compound, symmetry, functional, result
CaNiGa4, "Cmcm, orthorhombic", DFT-r2SCAN, magnitude of the Ni quadrupole coupling constant 5.65 MHz; highest Ni NQR frequency 2.86 MHz
La2Co2Si2C, C2/m, DFT-r2SCAN, magnitude of the Co quadrupole coupling constant 35.3 MHz; highest Co NQR frequency 7.09 MHz; Vzz(Si) 3.66 ×10²¹ V/m²; η of the EFG at Si 0.23; Vzz(C) -2.87 ×10²¹ V/m²; η of the EFG at C 0.05
CaLa2Te3, Immm, r2SCAN+rVV10, magnitude of the La quadrupole coupling constant 3.36 MHz; highest La NQR frequency 0.684 MHz
Pd14InSb, "P4/mmm, tetragonal", DFT-r2SCAN, magnitude of the Sb quadrupole coupling constant 59.2 MHz; highest Sb NQR frequency 17.7 MHz
CsRbAu2ZrTe4, "P2, monoclinic", r2SCAN+rVV10, magnitude of the Rb quadrupole coupling constant 5.13 MHz; highest Rb NQR frequency 2.59 MHz; Vzz(Zr) 1.27 ×10²¹ V/m²; η of the EFG at Zr 0.04; magnitude of the Zr quadrupole coupling constant 5.42 MHz; highest Zr NQR frequency 1.63 MHz
Rb6HgO2, "P-31m, trigonal", r2SCAN+rVV10, magnitude of the O quadrupole coupling constant 0.332 MHz; highest O NQR frequency 0.100 MHz
BiCuOSe, "P4/nmm, tetragonal", DFT-r2SCAN, magnitude of the Cu quadrupole coupling constant 4.64 MHz; highest Cu NQR frequency 2.32 MHz; Vzz(O) -0.16 ×10²¹ V/m²; η of the EFG at O 0.00; magnitude of the O quadrupole coupling constant 0.099 MHz; highest O NQR frequency 0.030 MHz
LaNiP, "I4_1md, tetragonal", DFT-r2SCAN, magnitude of the Ni quadrupole coupling constant 38.4 MHz; highest Ni NQR frequency 19.2 MHz; Vzz(P) -2.28 ×10²¹ V/m²; η of the EFG at P 0.00
TiMo2, "Fmmm, orthorhombic", DFT-r2SCAN, magnitude of the Mo quadrupole coupling constant 1.01 MHz; highest Mo NQR frequency 0.304 MHz
C8H8BrNOTe, "C2/c, monoclinic", r2SCAN+rVV10, magnitude of the N quadrupole coupling constant 5.93 MHz; highest N NQR frequency 4.59 MHz; Vzz(Te) 78.1 ×10²¹ V/m²; η of the EFG at Te 0.86; Vzz(Br) 35.7 ×10²¹ V/m²; η of the EFG at Br 0.05
MnAu4Bi, "P4/mmm, tetragonal", DFT-r2SCAN, magnitude of the Bi quadrupole coupling constant 146 MHz; highest Bi NQR frequency 24.3 MHz
V2Co3Ga, "Cmmm, orthorhombic", DFT-r2SCAN, magnitude of the Ga quadrupole coupling constant 23.0 MHz; highest Ga NQR frequency 11.8 MHz
Y3MgN, "Cmmm, orthorhombic", DFT-r2SCAN, magnitude of the N quadrupole coupling constant 0.176 MHz; highest N NQR frequency 0.137 MHz
Co2RuGaC, "P4/mmm, tetragonal", DFT-r2SCAN, magnitude of the Ru quadrupole coupling constant 103 MHz; highest Ru NQR frequency 30.9 MHz; Vzz(Ga) 4.16 ×10²¹ V/m²; η of the EFG at Ga 0.00; magnitude of the Ga quadrupole coupling constant 17.2 MHz; highest Ga NQR frequency 8.61 MHz
Fr3InAs2, Ibam, r2SCAN+rVV10, magnitude of the As quadrupole coupling constant 120 MHz; highest As NQR frequency 60.5 MHz
C40H28N2NiO6, "P-1, triclinic", r2SCAN+rVV10, magnitude of the Ni quadrupole coupling constant 7.54 MHz; highest Ni NQR frequency 3.93 MHz